1. D019 MoIr$_{3}$, +2.4% (11$\bar{2}$0) biaxial strain: DFT-r2SCAN lowest optical phonon at the zone centre (negative if imaginary) 91.58 cm⁻¹
2. In$_{2}$B$_{2}$O$_{4}$SeS in Cm: SevenNet-0 (machine-learned potential) lowest optical phonon at the zone centre (negative if imaginary) 46.62 cm⁻¹
3. In$_{3}$AlP$_{4}$ in R3m, in the In$_{3}$AlAs$_{4}$ lattice: PET-MAD-S 1.6 (machine-learned potential) lowest optical phonon at the zone centre (negative if imaginary) 49.65 cm⁻¹
4. TiNbSe$_{4}$ in P2/m, -1% (001) biaxial strain: r²SCAN+D3(BJ) lowest optical phonon at the zone centre (negative if imaginary) 110.3 cm⁻¹